SevenNet-l3i5 (machine-learned potential) gives ReSSe (P63mc) (remark: doubtful: it includes the strain energy of another functional's geometry) an enthalpy of formation of -0.17 eV per atom.
MEAM (force field) gives Fe3Mn2 (C2/m) a Hill shear modulus of 73.91 GPa, a Young's modulus (Voigt–Reuss–Hill average) of 190.4 GPa, a Poisson's ratio νH in the Hill approximation of 0.288, a longitudinal wave velocity of the polycrystalline aggregate of 5.676 km/s, an isotropic aggregate VS of 3.097 km/s and a Debye temperature from elastic constants of 449.7 K.